Calculated properties

r²SCAN predicts that GdCu5 (space group P6/mmm) has a largest atomic magnetic moment of 7.09 μ_B, a μ_0M_s of 0.99 T, a spin polarization ratio at the Fermi energy (absolute value) of 18 % and an E(lowest non-FM order) − E(FM) of 3 meV per magnetic atom.

r²SCAN gives ZrCo4Ge2 (space group P4_2/mnm, tetragonal) a largest atomic magnetic moment of 1.68 μ_B, a μ_0M_s of 0.79 T, a spin polarization ratio at the Fermi energy (absolute value) of 26 % and an E(lowest non-FM order) − E(FM) of 32 meV per magnetic atom.

r2SCAN+rVV10 predicts that Li2Rh4Bi3 (space group P6_3/mcm, hexagonal) has a largest atomic magnetic moment of 0.39 μ_B, a μ_0M_s of 0.04 T, a spin polarization ratio at the Fermi energy (absolute value) of 25 % and an E(lowest non-FM order) − E(FM) of 8.7 meV per magnetic atom.

r²SCAN predicts that CeCo6Ni6B6 (space group R-3m, rhombohedral) (remark: the magnetic order is undecided) has a largest atomic magnetic moment of 1.26 μ_B, a μ_0M_s of 0.36 T and a spin polarization ratio at the Fermi energy (absolute value) of 39 %.

r2SCAN+rVV10 predicts that K2PdBr5 (space group P4/mcc, tetragonal) has a largest atomic magnetic moment of 0.14 μ_B and a μ_0M_s of 0.00 T.

r²SCAN gives hexagonal NiSe (space group P6_3/mmc, hexagonal) a largest atomic magnetic moment of 1.13 μ_B, a μ_0M_s of 0.00 T and an E(lowest non-FM order) − E(FM) of -179 meV per magnetic atom.

r²SCAN gives GdAuAl (space group Pnma, orthorhombic) (remark: the magnetic order is undecided) a largest atomic magnetic moment of 7.13 μ_B, a μ_0M_s of 1.35 T, a spin polarization ratio at the Fermi energy (absolute value) of 23 % and an E(lowest non-FM order) − E(FM) of 0.0 meV per magnetic atom.

r2SCAN+U gives Cr(SeO4)F (space group C2/c, monoclinic) a largest atomic magnetic moment of 2.40 μ_B, a μ_0M_s of 0.00 T and an E(lowest non-FM order) − E(FM) of -6 meV per magnetic atom.

r²SCAN predicts that filled skutterudite SrFe4Sb12 has a largest atomic magnetic moment of 1.46 μ_B, a μ_0M_s of 0.00 T, a spin polarization ratio at the Fermi energy (absolute value) of 0.0 % and an E(lowest non-FM order) − E(FM) of -45 meV per magnetic atom.

r2SCAN+U gives TlMnO3 (space group C2/m, monoclinic) a largest atomic magnetic moment of 2.74 μ_B, a μ_0M_s of 0.00 T and an E(lowest non-FM order) − E(FM) of -8 meV per magnetic atom.

r2SCAN+U gives CdCoTc2O6 (space group R3, rhombohedral) a largest atomic magnetic moment of 2.58 μ_B, a μ_0M_s of 0.31 T and an E(lowest non-FM order) − E(FM) of -147 meV per magnetic atom.

r2SCAN+U gives La4Fe3O12 (space group P-1, triclinic) a largest atomic magnetic moment of 3.53 μ_B, a μ_0M_s of 0.59 T and an E(lowest non-FM order) − E(FM) of 5 meV per magnetic atom.